{"compound": "B₂NAs", "space_group": "P4̄m2, No. 115", "method": "WC", "unit cell volume (4 atoms) [Å³]": 38.27}
{"compound": "PdTa", "space_group": "P4/nmm, No. 129", "method": "PBEsol+SOC", "unit cell volume (Z = 2) [Å³]": 64.39}
{"compound": "CuTl₂GeBr₅", "space_group": "Cmc2₁, No. 36", "method": "r2SCAN+rVV10", "conventional cell volume (Z = 4) [Å³]": 1040, "volume per atom [Å³]": 28.89}
{"compound": "BAsO₄", "space_group": "C222₁, No. 20", "method": "DFT-r2SCAN", "conventional cell volume (24 atoms) [Å³]": 265.7}
{"compound": "Nb3Os", "space_group": "Fm-3m", "method": "DFT-r2SCAN", "unit cell volume (Z = 4) [Å³]": 267.4}
{"compound": "NbV2Mo3Si2", "space_group": "C2", "method": "PET-MAD-S 1.6 (machine-learned potential)", "cell volume V (16 atoms) [Å³]": 228.0, "volume per atom [Å³]": 14.25}
{"compound": "Hf₆InN₃", "space_group": "P2₁/m, No. 11", "method": "DFT-r2SCAN", "unit cell volume [Å³]": 319.4, "number of formula units Z": 2}
{"compound": "PbCuLa", "space_group": "P6₃/mmc, No. 194", "method": "DFT-PBE", "conventional cell volume [Å³]": 158.8, "number of atoms in the cell": 6}